Formula	Symmetry	Functional	Remark	Result
K3LaI3Br3	R3, no. 146	r²SCAN+rVV10	-	net magnetic moment 0.00 μB/formula unit
NiPtCl6	R-3, no. 148	r2SCAN	other calculations of this phase find no net moment	magnetic moment 2.0 μB per formula unit
MoSb2O6	P-1, no. 2	r2SCAN	-	total spin moment 0.00 μB per formula unit
CdZnSn2GeTe5	R3m	r2SCAN	-	total magnetic moment 0.00 μB per formula unit
KAu2GeTe4	I-42m, no. 121	r2SCAN	-	net magnetic moment 0.00 μB per formula unit
LaTiAsO	P4/nmm	r2SCAN	-	total magnetic moment per formula unit 0.00 μ_B
Co2Ga2SnGe	R3m, no. 160	PBEsol	-	magnetic moment 0.00 μB per formula unit
MnFeCu2Te4	P-42m	BEEF-vdW	-	net magnetic moment 0.00 μB per formula unit
YMn3Al3GaO12	R-3, no. 148	PBEsol	not the ground state	total magnetic moment 12.0 μB per formula unit
GdGaAl3	Fmm2, no. 42	PBEsol+SOC	another spin order may be lower	magnetic moment per formula unit 6.85 μB
TiVMn2S8	P-1, no. 2	r²SCAN+rVV10	another spin order may be lower	magnetic moment per formula unit 7.02 μB
La3GdRuI5	P1, no. 1	r2SCAN	the magnetic order is undecided	total spin moment per formula unit 4.0 μB